DFT results

compound	symmetry	method	result
Tl2InWO3F3	#146	r2SCAN	cell volume (hexagonal axes, 30 atoms) 567.8 Å³; volume per atom 18.93 Å³
Ca2Ge3	C2/m	PET-OMat-S (machine-learned potential)	cell volume 248.3 Å³; number of atoms in the cell 10
PtI2	Pnnm	r2SCAN	cell volume 217.4 Å³; number of atoms in the cell 6
V5Se8	C2/m	r²SCAN+rVV10	cell volume (26 atoms) 501.8 Å³
GeTa3(PO4)6	#146	r2SCAN	cell volume (hexagonal axes, 102 atoms) 1396 Å³
intermetallic Ti2Pt3Ni3	#47	PBEsol	cell volume 104.8 Å³; number of formula units Z 1
Sn2GeSi2	R3m	r2SCAN	cell volume (hexagonal axes) 794.0 Å³; number of formula units Z 6; volume per atom 26.47 Å³
Cd4SeTe3	Cmmm	GAM	cell volume 483.7 Å³; number of atoms in the cell 16; volume per atom 30.23 Å³
KAuH2	P4/mmm	r2SCAN	cell volume 69.96 Å³; number of formula units Z 1
In2Al5P3As4	#160	PET-OMAD-S (machine-learned potential)	cell volume (hexagonal axes, Z = 3) 975.6 Å³; volume per atom 23.23 Å³
neptunium cobalt germanide (NpCo2Ge2)	#139	r2SCAN	cell volume 157.9 Å³; number of formula units Z 2; volume per atom 15.79 Å³
lanthanum copper selenide (LaCuSe2)	#14	r2SCAN	cell volume (16 atoms) 373.0 Å³
copper indium sulfide (CuIn5S8)	#216	r2SCAN	cell volume 1235 Å³; number of atoms in the cell 56
vanadium tungsten boride (V2WB6)	#166	r2SCAN	cell volume (hexagonal axes, Z = 3) 219.0 Å³
CuZn6Be6SnS14	R3	r²SCANh	cell volume (hexagonal axes) 2970 Å³; number of formula units Z 6; volume per atom 17.68 Å³
zircon-type YPO4	-	r²SCAN+D4	cell volume 284.9 Å³; number of atoms in the cell 24; volume per atom 11.87 Å³